Calculations on tetragonal Ta3B2 (P4/mbm) with r2SCAN + spin-orbit coupling (remark: The undoped crystal's own electrons and holes change the coefficient by 10 μV/K or more up to 10²¹ per cm³ at 300 K, up to 10²¹ at 600 K and up to 10²¹ at 900 K, and the second set's often at heavier doping and lower temperature too. Those values hang on the overlap, and on giving electrons and holes the same relaxation time. r2SCAN can close a real gap) yield a undoped conductivity over relaxation time (a, 300 K) of 350 ×10¹⁸ per Ω m s, a undoped conductivity over relaxation time (a, 600 K) of 350 ×10¹⁸ per Ω m s, a undoped conductivity over relaxation time (a, 900 K) of 340 ×10¹⁸ per Ω m s, a undoped conductivity over relaxation time (c, 300 K) of 580 ×10¹⁸ per Ω m s, a undoped conductivity over relaxation time (c, 600 K) of 580 ×10¹⁸ per Ω m s and a undoped conductivity over relaxation time (c, 900 K) of 570 ×10¹⁸ per Ω m s.

With r2SCAN + spin-orbit coupling, we obtain for hexagonal PbTe (P63/mmc) (remark: The undoped crystal's own electrons and holes change the coefficient by 10 μV/K or more up to 10²⁰ per cm³ at 300 K, up to 10²¹ at 600 K and up to 10²¹ at 900 K, and the second set's often at heavier doping and lower temperature too. Those values hang on the overlap, and on giving electrons and holes the same relaxation time. r2SCAN can close a real gap. HSE06 gives these bands no gap) a undoped conductivity over relaxation time (a, 300 K) of 7.9 ×10¹⁸ per Ω m s, a undoped conductivity over relaxation time (a, 600 K) of 12 ×10¹⁸ per Ω m s, a undoped conductivity over relaxation time (a, 900 K) of 17 ×10¹⁸ per Ω m s, a undoped conductivity over relaxation time (c, 600 K) of 29 ×10¹⁸ per Ω m s and a undoped conductivity over relaxation time (c, 900 K) of 42 ×10¹⁸ per Ω m s.

With HSE06 + spin-orbit coupling, we obtain for monoclinic SnHgAg2TeS3 (Cm) a undoped conductivity over relaxation time (best conducting, 600 K) of 0.011 ×10¹⁸ per Ω m s, a undoped conductivity over relaxation time (best conducting, 900 K) of 0.17 ×10¹⁸ per Ω m s, a undoped conductivity over relaxation time (second, 600 K) of 0.0091 ×10¹⁸ per Ω m s, a undoped conductivity over relaxation time (second, 900 K) of 0.14 ×10¹⁸ per Ω m s, a undoped conductivity over relaxation time (third, 600 K) of 0.0074 ×10¹⁸ per Ω m s and a undoped conductivity over relaxation time (third, 900 K) of 0.11 ×10¹⁸ per Ω m s.

Calculations on arsenopyrite-type RuSbS with r2SCAN + spin-orbit coupling (remark: The undoped crystal's own electrons and holes change the coefficient by 10 μV/K or more up to 10¹⁹ per cm³ at 900 K, and the second set's often at heavier doping and lower temperature too. Those values hang on the gap, and on giving electrons and holes the same relaxation time. r2SCAN usually makes a gap too narrow. HSE06 gives these bands a gap of 1.49 eV) yield a undoped conductivity over relaxation time (best conducting, 600 K) of 0.00047 ×10¹⁸ per Ω m s, a undoped conductivity over relaxation time (best conducting, 900 K) of 0.029 ×10¹⁸ per Ω m s, a undoped conductivity over relaxation time (second, 600 K) of 0.00044 ×10¹⁸ per Ω m s, a undoped conductivity over relaxation time (second, 900 K) of 0.027 ×10¹⁸ per Ω m s, a undoped conductivity over relaxation time (third, 600 K) of 0.00037 ×10¹⁸ per Ω m s and a undoped conductivity over relaxation time (third, 900 K) of 0.020 ×10¹⁸ per Ω m s.